Zn3SSeTe (No. 44) was studied in DFT-r2SCAN, where its cell volume V (12 atoms) equals 281.5 Å³.
Within CHGNet 0.3.0 (machine-learned potential), WMo$_2$ (Fmmm, No. 69) is found to have a cell volume V (Z = 4) of 192.6 Å³.